DFT results

AgNiScF6 (No. 163)
functional: r²SCAN+U
2p-projected electron count per F site in the occupied bands: 5.7
occupied F 2p band centre relative to the VBM: -4.31 eV

MgPd2ZnGa (P21/m)
functional: DFT-r2SCAN
4p-projected electron count per Ga site in the occupied bands: 2.6
occupied Ga 4p band center relative to the Fermi level: -3.55 eV

Y3PdO (Cmcm)
functional: DFT-r2SCAN
4d-projected electron count per Y site in the occupied bands: 1.9
occupied Y 4d band center relative to the Fermi level: -1.93 eV
4d-projected electron count per Pd site in the occupied bands: 9.2
occupied Pd 4d band center relative to the Fermi level: -3.49 eV
2p-projected electron count per O site in the occupied bands: 4.9
occupied O 2p band center relative to the Fermi level: -5.70 eV

LaPt2Ga3 (No. 63)
functional: DFT-r2SCAN
4s-projected electron count per Ga site in the occupied bands: 1.1
occupied Ga 4s band center relative to the Fermi level: -7.41 eV
4p-projected electron count per Ga site in the occupied bands: 2.2
occupied Ga 4p band center relative to the Fermi level: -3.93 eV

Sr2Cu6Sb5 (No. 139)
functional: DFT-r2SCAN
3d-projected electron count per Cu site in the occupied bands: 9.8
occupied Cu 3d band center relative to the Fermi level: -3.30 eV
5s-projected electron count per Sb site in the occupied bands: 1.7
occupied Sb 5s band center relative to the Fermi level: -10.18 eV
5p-projected electron count per Sb site in the occupied bands: 4.2
occupied Sb 5p band center relative to the Fermi level: -3.63 eV

Cu12Mo3O16(SO4)5 (Pm)
functional: r²SCAN+U
2p-projected electron count per O site in the occupied bands: 4.9
occupied O 2p band centre relative to the VBM: -3.12 eV

Ba3La4Te8 (No. 12)
functional: r²SCAN+rVV10
5p-projected electron count per Ba site in the occupied bands: 6.0
occupied Ba 5p band center relative to the Fermi level: -14.22 eV
5d-projected electron count per La site in the occupied bands: 2.0
4f-projected electron count per La site in the occupied bands: 0.2
occupied La 4f band center relative to the Fermi level: -2.53 eV
5s-projected electron count per Te site in the occupied bands: 1.7

ScNb2Pd9 (No. 139)
functional: DFT-r2SCAN
3d-projected electron count per Sc site in the occupied bands: 1.7
occupied Sc 3d band center relative to the Fermi level: -2.35 eV
4d-projected electron count per Nb site in the occupied bands: 4.0
occupied Nb 4d band center relative to the Fermi level: -3.03 eV
4d-projected electron count per Pd site in the occupied bands: 9.2
occupied Pd 4d band center relative to the Fermi level: -3.19 eV